We ran rVV10 on a sheet of Al₂Se₅ (aluminum selenide) [C2/m] (4 layers) and found that its surface ionization potential is 5.42 eV. When Cu₂CdGeTeSe₃(201̄) [Cm] (Ge-terminated, with CdSe₂ beneath, from the bulk band edges) is calculated with HSE06, the surface ionization potential is 5.30 eV. We ran r²SCAN on a (011) slab of BaYAgO₃ (barium yttrium silver oxide) [P2₁/m] (Ba-terminated, with O and AgO beneath, from the bulk band edges) and found that its surface ionization potential is 3.48 eV. When K₂VCl₃F(010) [Immm] (9.8 Å film) is calculated with HSE06 (remark: not the ground state), the surface ionization potential is 4.42 eV. When Ca₃AsBr₃(310) [Pm3̄m] (terminated by CaAs (out of CaAsBr), with half a layer of Ca₂Br₂, CaAs (out of CaAsBr) and Ca₂Br₂ beneath, from the bulk band edges) is calculated with r²SCAN+rVV10, the surface ionization potential is 4.70 eV. We ran r²SCAN+rVV10 on the (010) surface of LiFeAl2O6 [C2/m] (16.8 Å film) (remark: not the ground state) and found that its surface ionization potential is 6.58 eV. We ran r²SCAN on Rb₃Nb(O₂)₄(101) [I4̄2m] and found that its surface ionization potential is 3.79 eV. We ran r²SCAN+rVV10 on a (111) slab of Gd₃YO₆ (gadolinium yttrium oxide) [Ia3̄] and found that its surface ionization potential is 5.47 eV. We ran r²SCAN on a (101) slab of NaNdO₂ (sodium neodymium oxide) [I4₁/amd] (Na-terminated, with O beneath, from the bulk band edges) (remark: 4f levels left out) and found that its surface ionization potential is 4.77 eV. When ZnAl₂SeS₃(001) [P1] (terminated by half a layer of Al, with Se beneath, from the bulk band edges) is calculated with r²SCAN, the surface ionization potential is 6.85 eV. When Ba₂Hg(BO₃)₂(112̄) [C2/c] is calculated with r²SCAN, the surface ionization potential is 4.76 eV. We ran HSE06 on Mg₂Cd₂Te₃Se(100) [C2] (terminated by Cd (out of MgCd), with 2 Te, MgCd and TeSe beneath, from the bulk band edges) and found that its surface ionization potential is 5.90 eV. We ran r²SCAN+rVV10 on the (100) surface of CaGeI4 [C2/m] and found that its surface ionization potential is 6.34 eV. We ran r²SCAN+U on a (001) slab of SrV₂O₅ (strontium vanadium oxide) [Pmmn] (terminated by 2 O, with Sr beneath, from the bulk band edges) and found that its surface ionization potential is 4.46 eV. When double perovskite Nd₂CoMnO₆(101̄) (O-terminated, with O and O beneath, from the bulk band edges) is calculated with r²SCAN+U (remark: 4f levels left out), the surface ionization potential is 5.69 eV. We ran r²SCAN+rVV10 on the (10-1) surface of C8H8Br2CoN2S2 [C2/c] (ending in Br over 2 H, from the bulk band edges) and found that its surface ionization potential is 6.05 eV.